First-principles data

We ran DFT (r2SCAN) on LuAlO3 in Cmcm and found that its cell volume is 197.0 Å³ and its number of formula units Z is 4. When Co5PdNi6 in Cmmm is calculated with DFT (PBEsol), the cell volume is 259.3 Å³ and the number of atoms in the cell is 24. We ran r2SCAN+D4 on LiC32O4N2H33 in P1 and found that its cell volume (Z = 1) is 612.7 Å³ and its volume per atom is 8.510 Å³. When Sb3As in R3 is calculated with r2SCAN+rVV10, the cell volume (hexagonal axes, 12 atoms) is 365.0 Å³ and the volume per atom is 30.42 Å³. We ran DFT (r2SCAN) on Hf4TaC5 in R-3m and found that its cell volume (hexagonal axes, Z = 3) is 365.4 Å³ and its volume per atom is 12.18 Å³. When SrF2 in P4/nmm is calculated with hybrid DFT (HSE06), the cell volume is 91.97 Å³ and the number of atoms in the cell is 6. When Rh4Ni in R-3m is calculated with DFT (r2SCAN), the cell volume (hexagonal axes, Z = 3) is 198.3 Å³. When Zr2SSe3 in Pmn21 is calculated with rev-vdW-DF2, the cell volume (12 atoms) is 300.8 Å³. We ran r2SCAN+D4 on rhombohedral BN and found that its cell volume (hexagonal axes, 6 atoms) is 53.34 Å³. When Sc2Mn2Si2C in C2/m is calculated with DFT (r2SCAN), the cell volume (Z = 2) is 197.5 Å³. We ran r2SCAN+rVV10 on CsPt2Se3 in R-3m and found that its cell volume (hexagonal axes) is 1004 Å³ and its number of atoms in the cell is 36. We ran HSEsol on W18O49 in P2/m and found that its cell volume (67 atoms) is 862.3 Å³. We ran r2SCAN+rVV10 on Ca2AlO3Br in P4/nmm and found that its cell volume (14 atoms) is 203.1 Å³. We ran DFT (PBE) on CdZn5S6 in P3m1 and found that its cell volume is 252.6 Å³ and its number of formula units Z is 1. We ran PBE0 on Pb2Sb2O4ICl in Amm2 and found that its cell volume is 421.5 Å³ and its number of formula units Z is 2. When RbBa3Hf3O8F3 in P4/nmm is calculated with r2SCAN+rVV10, the cell volume (36 atoms) is 546.1 Å³. When Cd2SnGeO6 in R3 is calculated with PET-OMat-S (machine-learned potential), the cell volume (hexagonal axes) is 356.7 Å³, the number of formula units Z is 3 and the volume per atom is 11.89 Å³. When WNi in P4/mmm is calculated with DFT (PBEsol), the cell volume (Z = 1) is 25.93 Å³. When rutile FeF2 is calculated with BLYP, the cell volume (Z = 2) is 76.98 Å³. When Pb5SSe3Te in I4mm is calculated with hybrid DFT (HSE06), the cell volume is 605.6 Å³, the number of atoms in the cell is 20 and the volume per atom is 30.28 Å³. We ran DFT (r2SCAN) on Pt2CuIn in P4/mmm and found that its cell volume is 61.64 Å³ and its number of atoms in the cell is 4. When K2Gd4MgHf2O12 in C2/c is calculated with DFT (r2SCAN), the cell volume (84 atoms) is 1205 Å³. We ran DFT (r2SCAN) on Hf2ZnIn in P4/mmm and found that its cell volume (Z = 1) is 78.40 Å³. We ran DFT (r2SCAN) on AcPd2Si2 in I4/mmm and found that its cell volume is 193.1 Å³ and its number of formula units Z is 2.